r²SCAN run on CaTe3 (#229) finished: unit cell volume = 264.3 Å³, number of formula units Z = 2
r2SCAN+rVV10 run on Ni3AgAs3 (#10) finished: unit cell volume = 1024 Å³, number of atoms in the cell = 70
LDA run on LaAgCuZn3 (#187) finished: unit cell volume (Z = 1) = 102.8 Å³, volume per atom = 17.13 Å³
r²SCAN run on PbMgCd2Zn2Se6 (#8) finished: cell volume V = 642.9 Å³, number of formula units Z = 2
HSEsol run on platinum monoboride (#194) finished: unit cell volume = 42.80 Å³, number of formula units Z = 2
HSE run on Th5SnO12 (Pca21) finished: cell volume (72 atoms) = 1017 Å³
TM run on TiHfCN (#25) finished: volume of the unit cell = 45.13 Å³, number of atoms in the cell = 4
r²SCAN run on CrTa3N6 (#206) finished: cell volume V (80 atoms) = 900.8 Å³, volume per atom = 11.26 Å³
SevenNet-0 (machine-learned potential) run on silver hydrogen difluoride (#166) finished: cell volume V (hexagonal axes) = 173.8 Å³, number of formula units Z = 3
rigid-ion Morse (force field) run on anticotunnite dilithium oxide finished: unit-cell volume = 93.21 Å³, number of atoms in the cell = 12
r²SCAN run on LaScO2Te (#107) finished: cell volume V (Z = 2) = 193.1 Å³, volume per atom = 19.31 Å³
optB86b-vdW run on Hg2Tl2Te (#166) finished: volume of the conventional unit cell (hexagonal axes, 15 atoms) = 468.3 Å³